Holes in 2H-CuAlO2 (P63/mmc) was studied in PBEsol on HSE06 bands, where its drift mobility along the a axis at 300 K equals 12 cm² V⁻¹ s⁻¹ and its drift mobility along the c axis at 300 K equals 2.1 cm² V⁻¹ s⁻¹. Electron transport in indium(II) sulfide (InS) (Pnnm) was studied in PBEsol on HSE06 bands, where its drift mobility along the a axis at 300 K equals 56 cm² V⁻¹ s⁻¹, its b-axis drift mobility (300 K) equals 160 cm² V⁻¹ s⁻¹ and its drift mobility along the c axis at 300 K equals 88 cm² V⁻¹ s⁻¹.